Calculated properties

1. Y2Zn7Ga (P-4m2): r2SCAN ωp 5.75 eV, r.m.s. Fermi speed 7.31 ×10⁵ m/s, resistivity–mean free path product (ρλ) 11.5 ×10⁻¹⁶ Ω m², lowest plasma frequency ωp 5.14 eV, maximum Drude plasma frequency 6.03 eV, ρλ product along the best axis 10.4 ×10⁻¹⁶ Ω m²
2. Ca3Ni2Cu2Sb4 (P-3m1): r2SCAN ωp 3.16 eV, r.m.s. Fermi speed 4.33 ×10⁵ m/s, resistivity–mean free path product (ρλ) 23.6 ×10⁻¹⁶ Ω m², lowest plasma frequency ωp 0.60 eV, maximum Drude plasma frequency 3.85 eV, ρλ product along the best axis 16.1 ×10⁻¹⁶ Ω m²